[DFT-r2SCAN] Ir₄Mg₇La₃ (C2/m): plasma energy = 2.90 eV, rms Fermi velocity ⟨v_F²⟩^(1/2) = 4.16 ×10⁵ m/s, ρ·λ = 26.1 ×10⁻¹⁶ Ω m², lowest free-carrier plasma energy = 2.46 eV, max. plasma freq. = 3.24 eV, figure of merit ρλ along the optimal transport axis = 20.7 ×10⁻¹⁶ Ω m²
[DFT-PBEsol] AlNiMnTi (F-43m): density of states within about 0.2 eV of the Fermi energy = 0.435 states/eV per atom, average Fermi velocity = 1.577 10⁵ m/s, GH = 103.3 GPa, VRH-averaged elastic modulus E = 262.0 GPa, c11 = 323.2 GPa, c12 = 121.0 GPa
[PET-OMat-S (machine-learned potential)] SnIn₂Cu₅ (I4/mmm) (remark: without LO-TO splitting): highest phonon wavenumber at q = 0 (without LO–TO splitting) = 216 cm-1
[DFT-r2SCAN] β-ZnP₂ (P2₁/c): dimensionless Fröhlich hole–LO-phonon coupling strength = 0.21, electron polaron coupling constant α = 0.16
[r2SCAN+rVV10 shifted to the HSE06 gap] C₄H₁₀N₈O₆Sr (P-1): calculated E_onset − Eg = 0.05 eV, threshold energy for direct absorption of 10 per micrometer = 3.02 eV, direct absorption coefficient at 589 nm = 0.00 per μm, maximum theoretical PV efficiency for a 0.5-micrometer-thick absorber (direct absorption only) = 4.7 %
[DFT-HSE06] AlGa₄Co₅(1 1 0) surface (P4/mmm), 4.0 Å thin film (remark: doubtful): work function = 4.34 eV
[PBE0] α-Al₂O₃ (R-3c), complex of carbon on the oxygen site and carbon on the oxygen site (remark: C_O–C_O(+4) may not be converged; the host may rearrange around C_O–C_O(+4); a level of C_O–C_O may be missing): E_bind for C_{O}[2+] + C_{O}[2+] -> (C_{O}–C_{O})[4+] (> 0 is attractive) = 3.21 eV
[DFT-HSE06] Cu₃AgSr₂P₄ (P-4m2), neutral antisite copper on the phosphorus sublattice (site 1 of 3), 30-atom supercell, referenced to the pure elements (remark: doubtful: it includes the strain energy of another functional's geometry): defect formation enthalpy ΔHf = -0.01 eV
[DFT-r2SCAN] V₃Ti (P4/nmm): volume per atom = 14.7 A^3/atom
[DFT-r2SCAN] OsK₃Br₂F₆ (C2/m): electron occupation of the 2p subshell per fluorine atom = 5.5, band center ε_2p − E_VBM of occupied F states = -4.82 eV
[DFT-r2SCAN] β-Ga₂O₃(-201)/TiB₂ interface: interfacial energy γ = -1.48 J m⁻²
[DFT-HSE06] AlBi₂S₄Br (C2/m): calculated smallest valence-to-conduction band separation at the same k-point = 2.56 eV, calculated SOC-corrected band gap = 2.03 eV, calculated SOC-corrected minimum direct gap = 2.13 eV
[r2SCAN+U+rVV10] Cs3CoCl5 (I4/mcm): K0 = 16 GPa
[DFT-r2SCAN] CuPd₃Sc₂ (P-3m1) (remark: without LO-TO splitting): highest phonon wavenumber at q = 0 (without LO–TO splitting) = 247 cm-1
[r2SCAN+rVV10] As₂Te₅ (C2/m), for T = 300 K: phonon frequency below which 50% of the heat is carried = 37 cm-1, phonon frequency below which 90% of the heat is carried = 124 cm-1
[r2SCAN+rVV10 with HSE06 band edges] DyTb₂Cs₃S₆ (C2/m), zirconium on the terbium site (remark: further charges may be stable): emission FWHM at 300 K for hole capture in charge state 0 = 0.35 eV
[DFT-r2SCAN] Ru₃NiTi₄ (Pmmm): Bader volume averaged over Ti sites = 9.4 Å3, Bader volume averaged over Ni sites = 16.1 Å3, Bader volume averaged over Ru sites = 20.0 Å3
[G0W0 from r2SCAN] LiBaB8 (P4mm), start: r²SCAN: G0W0 quasiparticle weight at the Fermi level (r2SCAN starting point) = 0.69, reduction in band dispersion at EF by G₀W₀ corrections to r²SCAN = -5 %, occupied band width W_occ (G0W0 starting from r²SCAN) = 11.15 eV
[r2SCAN+rVV10] Ca₂KCs₂Cl₇ (I4/mmm): Bader volume averaged over Cs sites = 39.4 Å3, Bader volume averaged over K sites = 25.5 Å3, Bader volume averaged over Ca sites = 12.4 Å3, Bader volume averaged over Cl sites = 35.8 Å3
[r2SCAN with HSE06 band edges] SbO(AsO4) (P212121), N on O's site, site 4a at 0.19 0.02 0.81, in the growth that favours it most (remark: further charges may be stable): ΔEf(q = 0) with the Fermi energy at the VBM = 4.01 eV, ΔEf(q = -1) with the Fermi energy at the VBM = 6.72 eV
[r2SCAN with spin–orbit coupling] InGaAlSb3 (Imm2), electrons (remark: The undoped crystal's own electrons and holes change the coefficient by 10 μV/K or more up to 10¹⁸ per cm³ at 900 K, and the second set's often at heavier doping and lower temperature too. Those values hang on the gap, and on giving electrons and holes the same relaxation time. r2SCAN usually makes a gap too narrow. HSE06 gives these bands a gap of 0.72 eV): thermopower at 900 K for a doping level of 1e+18 cm⁻³ = -328 μV/K, thermopower at 900 K for a doping level of 1e+19 cm⁻³ = -335 μV/K, thermopower at 900 K for a doping level of 1e+20 cm⁻³ = -196 μV/K
[r2SCAN+rVV10] GaNiCaSr (R3m): volume-normalised absorption cross-section of a small spherical particle in water over 400–700 nm = 41 μm²/μm³, volume-normalised absorption cross-section of a small spherical particle in water over 700–1350 nm = 8.8 μm²/μm³
[r2SCAN+rVV10] SnCs₄S₄ (P4₂/nmc): Bader volume averaged over Cs sites = 40.6 Å3, Bader volume averaged over Sn sites = 16.9 Å3, Bader volume averaged over S sites = 39.8 Å3
[DFT-HSE06] ZnGaInO₄ (P2/m), complex of hafnium on the indium site and an indium vacancy, modeled as an ordered alloy (remark: the host may rearrange around Hf_In–v_In(+1); Hf_In–v_In can rearrange into a lower defect): net magnetic moment of the defect with charge +1 = 1 μB
[DFT-PBEsol] Hf2V (C2/m): lowest zone-center optical phonon frequency (negative if imaginary) = 17.23 cm-1
[r2SCAN+rVV10] Al₃AsSe₃ (Cm): specific heat at constant volume at 298 K = 0.396 J/g·K
[r2SCAN+rVV10 with HSE06 band edges] rhombohedral LaCuO₃(01-12) on tetragonal ZnGa₂Se₄(100) (remark: this method failed a lab check: a barrier's change between two metals on one substrate): barrier height ΦBn = 1.49 eV, barrier height ΦBp = 0.94 eV
[DFT-r2SCAN] Nb₅Ge₃ (I4/mcm), neutral niobium vacancy, 4c position, (x, y, z) = (0, 0, 0), niobium-rich environment: formation energy before relaxation = 2.67 eV, change in net magnetisation = 0.0 μB
[r2SCAN+rVV10] a-C-B-Si-N (9 at.% B, 8 at.% Si and 5 at.% N, balance C, 3.133 g/cm3) (remark: a learned potential made the glass; the glass is under strong stress; this method failed its lab check; its conductivities tend to be low): thermal conductivity (Allen-Feldman, 300 K) = 1.83 W/(m·K), heat diffusivity at 300 K = 0.839 mm²/s
[DFT-r2SCAN] Ga₂CuAgSe₄ (I-4): ρ_calc = 5.58 g/cc, E_compound − E_competing phases = 11 meV per atom, cohesive energy = 3.36 eV/atom
[DFT-r2SCAN] PtBiSe (P2₁3): EFG tensor eigenvalue Vzz for Bi = 71.0 ×10²¹ V/m², EFG asymmetry parameter η at the Bi site = 0.00, size of the Bi NMR quadrupolar coupling CQ = 724 MHz, frequency of the uppermost Bi NQR line = 121 MHz, EFG tensor eigenvalue Vzz for Se = -3.54 ×10²¹ V/m², EFG asymmetry parameter η at the Se site = 0.00
[DFT-r2SCAN] Ti₂KAs₂O (P4/mmm) (remark: the magnetic order is undecided): largest local moment = 0.21 μB, μ_0M_s = 0.06 T, absolute DOS spin polarization at EF = 33 %, energy of the lowest non-ferromagnetic order relative to the ferromagnetic state = 0.0 meV per magnetic atom